## Hf2TiMnAl3 (P6mm), +1% uniaxial strain along [11-20]
PBEsol+DMFT results
largest lasting moment of a d shell in the paramagnet: 2.067 μB
largest instantaneous moment of a d shell: 2.792 μB

## rhombohedral V2InN (R3m)
PBEsol+DMFT results
largest lasting moment of a d shell in the paramagnet: 0.316 μB
largest instantaneous moment of a d shell: 1.885 μB
mass enhancement of the quasiparticles: 1.369

## rhombohedral SrNiZnGa (R3m)
PBEsol+DMFT results
largest lasting moment of a d shell in the paramagnet: 0.057 μB
largest instantaneous moment of a d shell: 0.914 μB
mass enhancement of the quasiparticles: 1.116

## 2H-niobium(IV) selenide (P63/mmc)
PBEsol+DMFT results
largest lasting moment of a d shell in the paramagnet: 0.285 μB
largest instantaneous moment of a d shell: 1.713 μB

## orthorhombic Pd3CoPtNi7 (Pmm2)
PBEsol+DMFT results
largest lasting moment of a d shell in the paramagnet: 1.669 μB
largest instantaneous moment of a d shell: 1.913 μB

## monoclinic Ti5CrN6 (C2/m)
PBEsol+DMFT results
remark: not the ground state
largest lasting moment of a d shell in the paramagnet: 1.107 μB
largest instantaneous moment of a d shell: 2.033 μB

## tetragonal MnPd (P4/mmm), at 6 GPa
PBEsol+DMFT results
remark: not the ground state
largest lasting moment of a d shell in the paramagnet: 3.881 μB
largest instantaneous moment of a d shell: 3.975 μB

## monoclinic YFeSi2 (C2/m)
PBEsol+DMFT results
largest lasting moment of a d shell in the paramagnet: 0.338 μB
largest instantaneous moment of a d shell: 1.693 μB
mass enhancement of the quasiparticles: 1.309

## tetragonal CaLaRu4Ge4 (P4/mmm), keeping the CaLaCo4Ge4 lattice
PBEsol+DMFT results
largest lasting moment of a d shell in the paramagnet: 0.128 μB
largest instantaneous moment of a d shell: 1.459 μB
mass enhancement of the quasiparticles: 1.147

## orthorhombic TiIrGeSi (Cmmm)
PBEsol+DMFT results
largest lasting moment of a d shell in the paramagnet: 0.165 μB
largest instantaneous moment of a d shell: 1.643 μB
mass enhancement of the quasiparticles: 1.094

## Mn4CoAl5 (P4/mmm), (110) surface, 5.8 Å film
PBEsol+DMFT results
largest lasting moment of a d shell in the paramagnet: 3.319 μB
largest instantaneous moment of a d shell: 3.496 μB

## tetragonal Cu2CrGeSe4 (I-42m), +3% biaxial strain parallel to (001)
PBEsol+DMFT results
largest lasting moment of a d shell in the paramagnet: 4.315 μB
largest instantaneous moment of a d shell: 4.401 μB

## C4H12CuN2O4 (P21/c)
PBEsol+DMFT results
largest lasting moment of a d shell in the paramagnet: 0.804 μB
largest instantaneous moment of a d shell: 0.910 μB

## trigonal Nb2CuCS2 (P3m1)
PBEsol+DMFT results
largest lasting moment of a d shell in the paramagnet: 0.049 μB
largest instantaneous moment of a d shell: 1.674 μB
mass enhancement of the quasiparticles: 1.065

## cubic CoPtGe (F-43m)
PBEsol+DMFT results
largest lasting moment of a d shell in the paramagnet: 0.249 μB
largest instantaneous moment of a d shell: 1.427 μB
mass enhancement of the quasiparticles: 1.500

## FeCo2B, (010) surface slab, ~10 Å thick, outermost Co replaced by Mn
PBEsol+DMFT results
largest lasting moment of a d shell in the paramagnet: 3.602 μB
largest instantaneous moment of a d shell: 3.745 μB